Computed values

crystal  symmetry  method  result
intermetallic Ag2PdAu9  C2/m  PBEsol  unit cell volume (24 atoms) 400.4 Å³; volume per atom 16.68 Å³
tetragonal ZrOS  -  r²SCAN  unit cell volume 82.68 Å³; number of atoms in the cell 6
intermetallic Sc3IrIn5  P-62m  r²SCAN  unit cell volume (Z = 1) 197.6 Å³; volume per atom 21.96 Å³
KCdSb  P4/nmm  r²SCAN+rVV10  unit cell volume 188.3 Å³; number of formula units Z 2; volume per atom 31.38 Å³
NaCaMg4Cr4Si5O20(AsO4)  I-4c2  r²SCANh  unit cell volume 1622 Å³; number of atoms in the cell 160
calcite-type GaBO3  -  r²SCAN+rVV10  unit cell volume (hexagonal axes) 255.3 Å³; number of formula units Z 6
titanium tantalum silicide (TiTaSi2)  P4/mmm  r²SCAN  unit cell volume (Z = 1) 66.81 Å³
intermetallic Ag3Fe  Fm-3m  AM05  unit cell volume 250.0 Å³; number of atoms in the cell 16
zirconium tin oxide (ZrSn3O8)  P2  r²SCAN  unit cell volume 144.5 Å³; number of atoms in the cell 12
scandium zirconium nitride (Sc5ZrN6)  C2/m  PBEsol  unit cell volume (24 atoms) 269.4 Å³; volume per atom 11.23 Å³
francium zinc cadmium arsenide (Fr2ZnCdAs2)  Amm2  PET-MAD-S 1.6 (machine-learned potential)  unit cell volume 412.1 Å³; number of atoms in the cell 12
Y2Ni2In  Immm  r²SCAN  unit cell volume (Z = 2) 199.5 Å³; volume per atom 19.95 Å³
YBa2Cu3O7  Pmmm  rSCAN  unit cell volume 171.4 Å³; number of formula units Z 1
wurtzite BP  P63mc  PBEsol  unit cell volume (Z = 2) 46.18 Å³
rhenium aluminum silicide (ReAlSi)  P4/nmm  PBEsol  unit cell volume (Z = 2) 80.63 Å³; volume per atom 13.44 Å³
tantalum niobium vanadium nitride (TaNb2VN4)  R3m  PBE  unit cell volume (hexagonal axes) 247.8 Å³; number of formula units Z 3
potassium aluminum selenide (KAlSe2)  I4/mcm  PBE  unit cell volume (Z = 4) 434.6 Å³
intermetallic ThCd2  P6/mmm  PBEsol  unit cell volume 73.00 Å³; number of formula units Z 1
Al4SbAs3  P-43m  LDA  unit cell volume 190.6 Å³; number of atoms in the cell 8; volume per atom 23.82 Å³
intermetallic FeCoNi  P3m1  EAM (force field)  unit cell volume (3 atoms) 33.51 Å³
intermetallic BaSrPdHg  F-43m  r²SCAN+rVV10  unit cell volume (Z = 4) 474.4 Å³
barium zinc titanium oxide (BaZn2Ti2O7)  Imm2  r²SCAN  unit cell volume 303.1 Å³; number of formula units Z 2
pyrite-type PtSb2  Pa-3  PBE  unit cell volume 281.4 Å³; number of formula units Z 4
intermetallic AgGaSn2  P4/mmm  SCAN+rVV10  unit cell volume 87.60 Å³; number of atoms in the cell 4; volume per atom 21.90 Å³
rock-salt ScS  Fm-3m  optB88-vdW  unit cell volume 141.8 Å³; number of atoms in the cell 8; volume per atom 17.72 Å³
intermetallic LaCu2Hg2  Fmmm  r²SCAN  unit cell volume 420.2 Å³; number of atoms in the cell 20
intermetallic ScTaFe4  P63mc  PET-OMat-S (machine-learned potential)  unit cell volume 163.0 Å³; number of formula units Z 2; volume per atom 13.58 Å³
Ta3SbSe10  P4mm  PBEsol  unit cell volume (Z = 1) 598.6 Å³
Li2ScAsSe4  P2/m  r²SCAN  unit cell volume (Z = 1) 165.3 Å³
Ti2GeWN6  P21/c  r²SCAN  unit cell volume 458.0 Å³; number of atoms in the cell 40; volume per atom 11.45 Å³
Bi4STe5  Cm  rev-vdW-DF2  unit cell volume 669.5 Å³; number of formula units Z 2; volume per atom 33.47 Å³
HoAu3  Pmmn  optB86b-vdW  unit cell volume 155.0 Å³; number of atoms in the cell 8